Computed values

compound & space group & functional & result \\
\hline
MgTl2SiTe4 & I-42m & DFT-PBEsol & unit cell volume 482.6 Å³; number of formula units Z 2; volume per atom 30.16 Å³ \\
AlSeBr & Pca21 & r2SCAN+rVV10 & unit cell volume (12 atoms) 334.3 Å³; volume per atom 27.86 Å³ \\
BaPbZr2O6 & P4/mmm & DFT-PBEsol & unit cell volume 144.3 Å³; number of formula units Z 1 \\
ordered Mg0.5Zn0.5Cu2Al & P4/mmm & DFT-r2SCAN & unit cell volume 105.8 Å³; number of atoms in the cell 8 \\
Mg2TiPd3 & P-3m1 & DFT-PBEsol & unit cell volume 92.94 Å³; number of atoms in the cell 6 \\
HfGeSi2O8 & Pmmm & DFT-r2SCAN & unit cell volume 113.5 Å³; number of atoms in the cell 12 \\
Be2Si2P3As & C2 & DFT (LDA) & unit cell volume 266.6 Å³; number of formula units Z 2; volume per atom 16.66 Å³ \\
Li2GeSTe2 & P3m1 & PET-OMat-S (machine-learned potential) & unit cell volume 132.3 Å³; number of formula units Z 1 \\
Hf3ZrO2Te2 & P3m1 & DFT-r2SCAN & unit cell volume 141.3 Å³; number of formula units Z 1 \\
AuCuCl6 & R-3 & PET-MAD-S 1.6 (machine-learned potential) & unit cell volume (hexagonal axes, 24 atoms) 529.6 Å³ \\
PdAu & P2/m & DFT-r2SCAN & unit cell volume (Z = 3) 97.26 Å³; volume per atom 16.21 Å³ \\
Na2BiNbO6 & R-3 & DFT-r2SCAN & unit cell volume (hexagonal axes) 811.8 Å³; number of formula units Z 6 \\
Ca4SnSiO4 & Pmn2_1 & DFT-r2SCAN & unit cell volume 368.0 Å³; number of formula units Z 2 \\
sodium nitrite (NaNO2) & Imm2 & PBEsol+D3 & unit cell volume 103.0 Å³; number of formula units Z 2 \\
GeSi2 & P6222 & PET-OMAD-S (machine-learned potential) & unit cell volume (9 atoms) 142.2 Å³ \\
silver aluminum selenide (AgAlSe2) & Pna2_1 & PET-OMAD-S (machine-learned potential) & unit cell volume 385.9 Å³; number of formula units Z 4 \\
KMg4Sb3 & R-3m & DFT-r2SCAN & unit cell volume (hexagonal axes, Z = 3) 731.4 Å³; volume per atom 30.48 Å³ \\
Cu2InGaSe2O2 & Fmm2 & DFT-PBEsol & unit cell volume 541.9 Å³; number of formula units Z 4 \\
SrTi3O6 & P4/mmm & PBEsol+U & unit cell volume (Z = 1) 117.6 Å³ \\
Li2SeO4·H2O & P2_1 & DFT-r2SCAN & unit cell volume (20 atoms) 223.4 Å³ \\
In2GaN3 & Cm & MACE-MPA-0 (machine-learned potential) & unit cell volume (24 atoms) 349.0 Å³; volume per atom 14.54 Å³ \\
In5GaSb6 & P3m1 & DFT-PBEsol & unit cell volume 399.6 Å³; number of atoms in the cell 12 \\
C4H10Cl2CuN2O4 & C2/c & r2SCAN+rVV10 & unit cell volume (Z = 4) 897.9 Å³ \\
AgAuCd2Sb2 & R3m & DFT-PBE & unit cell volume (hexagonal axes) 446.6 Å³; number of atoms in the cell 18 \\